Computed values

When orthorhombic SrZr2N3 (Immm) is calculated with DFT-r2SCAN, the stiffness matrix element C44 is 108 GPa, the stiffness matrix element C55 is 31.2 GPa and the stiffness matrix element C66 is 110 GPa.

We ran DFT-r2SCAN on triclinic CuAuZn6 (P-1) and found that its cell volume per atom is 14.4 Å³ per atom.

When monoclinic erbium oxyhydroxide is calculated with DFT-r2SCAN, the B/G is 1.91, the compressional wave velocity is 5.23 km/s, the transverse sound velocity is 2.91 km/s, the Debye sound velocity vD is 3.24 km/s, the Debye temperature θD is 439 K and the amorphous limit of the lattice thermal conductivity is 1.3 W/m-K.

When a neutral B-site vacancy in triclinic K2B2Se7 (P-1) (44-site supercell) is calculated with DFT-r2SCAN (remark: doubtful), the calculated largest Eg near the Fermi energy is 0.735 eV.

We ran evGW0@PBEsol on monoclinic ZrPt2Se6 (C2/m) ((001) biaxial strain, ε = -2.4%) and found that its calculated band gap is 1.02 eV.

We ran DFT-r2SCAN on triclinic C6H4Cl4GaNSTe (P-1) and found that its r2SCAN-calculated gap in the absence of spin-orbit effects is 1.11 eV.

We ran r2SCAN+rVV10 on orthorhombic Sr3TeS2 (Immm) and found that its E_above_hull is 55 meV per atom, its cohesive energy is 4.70 eV per atom, its crystal density is 4.13 g/cm^3 and its spin-orbit-corrected formation energy per atom is -2.282 eV per atom.

We ran r2SCAN+rVV10 on triclinic Mn3GeS7 (P1) and found that its stiffness matrix element C11 is 109 GPa, its stiffness matrix element C12 is 22.3 GPa, its stiffness matrix element C13 is 10.9 GPa, its stiffness matrix element C22 is 114 GPa, its stiffness matrix element C23 is 13.4 GPa and its stiffness matrix element C33 is 25.6 GPa.

When orthorhombic Ba2Pa(SH)S4 (Cmc21) is calculated with DFT-HSE06, the calculated band gap is 2.40 eV.

We ran DFT-r2SCAN on tetragonal Y2RuGa4Si2 (I4/mmm) and found that its electrical resistivity at 300 K is 42.5 μΩ-cm.

We ran DFT-r2SCAN on La2YLuO6 (P-6m2) and found that its mean electronic dielectric constant ε∞ is 3.404, its n∞ (orientational average) is 1.845 and its ne − no is 0.231.

When tetragonal FeAlGe (P4/nmm) is calculated with DFT-r2SCAN, the crystal density is 5.92 g/cm^3, the signed distance to the hull of all other phases (positive above) is 64 meV per atom, the cohesive energy is 4.14 eV per atom and the total density of states (TDOS) at EF is 0.25 per eV per atom.

When an IrGe contact on AlGaN2 (000-1) is calculated with r2SCAN with HSE06 band edges (remark: this method failed its lab check), the n-type barrier height is 2.11 eV and the p-type barrier height is 2.08 eV.

When LaIrIn4 (Cmcm) is calculated with DFT-r2SCAN, the formation energy is -0.57 eV per atom.

When orthorhombic Pr2Al3Ge4 (Cmce) is calculated with DFT-r2SCAN, the reflectivity at 450 nm is 61 %, the reflectivity at 550 nm is 62 %, the reflectivity at 633 nm is 62 % and the reflectivity at 650 nm is 62 %.

When tetragonal MgTa2Pt9 (P4/mmm) is calculated with DFT-r2SCAN, the DOS at the Fermi level is 0.082 per eV per atom.

When CsAgSnCl6 (P312) (+4.5% shear strain between [11-20] and [1-100]) is calculated with DFT-r2SCAN, the E_strained − E_unstrained is 0.896 meV per atom and the shear stress τ is 0.185 GPa.

When monoclinic BaPt(PO4)2 (C2/m) is calculated with DFT-r2SCAN, the vibrational free energy F_vib at T = 50 K is 88 meV per atom, the vibrational free energy F_vib at T = 100 K is 87 meV per atom, the vibrational free energy F_vib at T = 200 K is 77 meV per atom, the vibrational free energy F_vib at T = 298 K is 62 meV per atom, the vibrational free energy F_vib at T = 600 K is -17 meV per atom and the vibrational free energy F_vib at T = 1000 K is -173 meV per atom.

We ran DFT-r2SCAN on the triclinic K2PdS8O26 (010) surface (P-1) (top layer O, then O and O, from the bulk band edges) and found that its E_vac − E_VBM is 7.72 eV.

When tetragonal SrMgIn2Ga (I-4m2) is calculated with DFT-r2SCAN, the average QTAIM atomic volume of Sr is 21.6 Å³, the average QTAIM atomic volume of Mg is 8.3 Å³, the average QTAIM atomic volume of In is 36.8 Å³ and the average QTAIM atomic volume of Ga is 27.3 Å³.

We ran r2SCAN+U shifted to the HSE06 gap on monoclinic LiVF4 (P21/c) and found that its real part of the refractive index for E ∥ c at 589 nm is 1.53, its nb(589 nm) is 1.55 and its n(589 nm) for E ⊥ bc is 1.58.

When orthorhombic Pd3SnTe (Pmc21) is calculated with DFT-r2SCAN, the plasma frequency is 3.46 eV, the root-mean-square Fermi velocity is 4.58 ×10⁵ m/s, the product of electrical resistivity ρ and carrier mean free path λ is 19.9 ×10⁻¹⁶ Ω m², the lowest plasma frequency ωp is 2.94 eV, the max. plasma freq. is 4.00 eV and the product of resistivity and electron mean free path along the most favourable axis is 15.3 ×10⁻¹⁶ Ω m².

We ran BLYP on rhombohedral LuIrF6 (R-3) and found that its frequency of the lowest Γ-point optical mode (negative values denote imaginary frequencies) is 113.9 1/cm.

We ran r2SCAN+U on rhombohedral CoMnO3 (R-3) and found that its valence-band effective DOS at 300 K is 4.2e+20 per cm³, its ΔE to next VB (same spin) is 0.28 eV and its energy separation between the spin-up and spin-down valence-band maxima is 0.45 eV.

We ran DFT-r2SCAN on rhombohedral Y3Pt4 (R-3) and found that its bulk modulus K is 122 GPa.

When Li2ClF (P4/nmm) is calculated with DFT-HSE06, the calculated band gap is 7.99 eV.

When cubic Fr2TlYbF6 (Fm-3m) is calculated with DFT-r2SCAN, the electron effective mass for density of states calculations is 18 m_0, the Nc at 300 K is 1.9e+21 per cm³, the CB1–CB2 separation within the CBM spin channel is 3.84 eV, the E_CBM(opposite spin) − E_CBM is 3.87 eV, the valence-band hole effective mass is 3.3 m_0 and the DOS effective mass m*_DOS (holes) is 3.5 m_0.

We ran DFT-r2SCAN on Pd2Au5Al (Pbam) and found that its absorption cross section per unit volume of a small sphere in water from 400 to 700 nm is 23 μm²/μm³ and its absorption cross section per unit volume of a small sphere in water from 700 to 1350 nm is 3.8 μm²/μm³.

We ran r2SCAN+U on SmVO3 (Pnma) (remark: 4f moments left out) and found that its largest atom-resolved magnetic moment is 1.50 μB, its μ0M is 0.00 T and its lowest energy among non-FM spin configurations, referenced to FM is -7 meV per magnetic atom.

When cubic TaRuPd4 (F-43m) is calculated with PBEsol+DMFT, the maximum PM-phase persistent d-shell moment is 0.852 μB, the maximum instantaneous local moment of a d shell is 1.704 μB and the m*/m_band is 1.870.

We ran DFT-PBEsol on monoclinic CsAuZrF6 (C2) (remark: without LO-TO splitting) and found that its ω_max(Γ) is 568 1/cm.

We ran r2SCAN+rVV10 on Tl2PaBr4F2 (C2/m) and found that its electron effective mass for density of states calculations is 9.4 m_0, its Nc at 300 K is 7.2e+20 per cm³, its CB1–CB2 separation within the CBM spin channel is 0.00 eV, its E_CBM(opposite spin) − E_CBM is 0.30 eV, its DOS effective mass m*_DOS (holes) is 15 m_0 and its valence-band effective DOS at 300 K is 1.5e+21 per cm³.